Calculated properties

SrRhSn2 (space group Cmcm) by r2SCAN → solar absorption efficiency of a flat surface 47 %, −ε′/ε″ (532 nm) 0.00, R(532 nm) 40 %, visible light transmission (VLT) at 10 nm film thickness 40 %, difference in reflectivity between polarization directions at a wavelength of 532 nm 1 points
Zr3Ge (space group I-42m, tetragonal) by r2SCAN+rVV10 → E_f -0.56 eV/atom
RaPb2F6 (space group Immm, orthorhombic) by r2SCAN → r2SCAN electronic dielectric constant 2.87
Zn2Si5O12 (space group P1, triclinic) by r2SCAN → E_f -2.70 eV/atom
Ba2SbI (space group R-3m, rhombohedral) by r2SCAN+rVV10 → average volume per atom 45.2 Å³ per atom
AlBN2 (space group P-4m2) by PBEsol on HSE06 bands + spin-orbit coupling → mobility of holes parallel to the basal plane at T = 300 K 106.3 cm²/(V s), hole mobility parallel to c at T = 300 K 65.81 cm²/(V s), ⟨μ_h⟩ in the strained plane (300 K) 106.3 cm²/(V s), μ_p normal to the strained plane at 300 K 65.81 cm²/(V s)
ZnSiSbAs (space group Cc, monoclinic) by r2SCAN → electron effective mass m* 0.22 m_e
CsNbTe3 (space group P63/mmc, hexagonal) by r2SCAN+rVV10 → magnetization M 0.00 Bohr magnetons per atom
Sn2SbSe2I3 (space group Cmcm, orthorhombic) by r2SCAN+rVV10 → average volume per atom 31.9 Å³ per atom
MnNiSb2 (space group P-3m1, trigonal) by r2SCAN+rVV10 → maximum magnetic moment on an individual atom 3.80 μ_B, magnetisation μ_0M 0.00 T, absolute spin polarisation at the Fermi level 0.0 %, energy by which FM order is favored over the best competing order -45 meV per magnetic atom
tarbuttite (Zn2(PO4)(OH)) by r2SCAN, harmonic → r2SCAN ratio of the top to the bottom of the first phonon gap (1 if gapless) 1.02, maximum phonon frequency (r2SCAN) 3639 cm⁻¹, softest optical mode frequency at the Γ point (r2SCAN, negative for an unstable mode) 93 cm⁻¹
Hf2Mo3C4(31-2) surface (space group C2/m, monoclinic) by RPBE → adsorption energy of atomic hydrogen at the GGA-RPBE level -0.57 eV, adsorption energy of atomic nitrogen at the GGA-RPBE level -0.78 eV, hydrogen adsorption energy minus nitrogen adsorption energy calculated with the RPBE functional 0.21 eV
KB5O6(OH)4 (space group Aea2, orthorhombic) by HSE06 → computed E_g^dir 6.80 eV
Ag3Ni2F7 (space group C2/m, monoclinic), start: HSE06 by DFT (HSE06) → HSE06 generalized Kohn–Sham gap underlying the G₀W₀ calculation 2.54 eV
Ra2P2PoS5 (space group P-1, triclinic) by HSE06 → computed E_g^dir 2.29 eV
TcP2 (space group Pnnm, orthorhombic) by r2SCAN+rVV10 → E_f -0.46 eV/atom
α-B (space group R-3m, rhombohedral) by r2SCAN → cell length a 4.900 angstrom, unit cell dimension c 12.52 angstrom, volumetric mass density 2.483 g cm⁻³, mean nearest-neighbour (NN) spacing 1.720 angstrom; vs expt.: a = 4.91, c = 12.57 Å (α-rhombohedral); B (β-rhombohedral, R-3m): density = 2340 kg/m³, or 2.34 g/cm³
NbNiPt (space group P42nm, tetragonal), NM calculation by r2SCAN → average volume per atom 14.7 Å³ per atom
B2 IrAl (space group Pm-3m, cubic), at 2 GPa by r2SCAN → computed VBM–CBM gap 0.00 eV
β-HgCrO4 by the Bethe-Salpeter equation (on r2SCAN's bands) → Bethe-Salpeter binding energy E_b of the first singlet exciton 0.504 eV, energy of the first bright exciton relative to the lowest singlet exciton 119 meV, energy spacing from the lowest singlet exciton (S_1) to the first nondark one 119 meV, total oscillator strength of the lowest bright exciton 0.20 per nm³, oscillator strength f of the lowest-energy bright exciton, maximized over light polarization 0.6 per nm³, singlet–triplet exchange splitting of the lowest exciton 290.4 meV
Ga2AlP2N (space group I-4m2, tetragonal) by PET-OMat-S (machine-learned potential) → bulk modulus 95 GPa
TaNbSi2 (space group P-6m2, hexagonal) by PET-MAD-S 1.6 (machine-learned potential) → lowest ω_opt(Γ) (< 0 if imaginary) 62.92 cm⁻¹
LaPd2Ga2 (space group I4/mmm, tetragonal) by PBE → DOS near E_F (about ±0.2 eV) 0.784 states/eV per atom
Ac2O2Te (space group I4/mmm) by r2SCAN+rVV10 → highest hole effective mass in any crystal direction 2.76 m_e, splitting between the top two valence bands at the VBM 0.83 eV, smallest splitting between the lowest and next conduction bands near the conduction band minimum 0.40 eV, minimum energy spacing between the highest and second-highest valence bands near the band edge 0.00 eV, magnitude of the exchange splitting of the conduction band edge 0.00 eV, abs(E_v↑ − E_v↓) 0.00 eV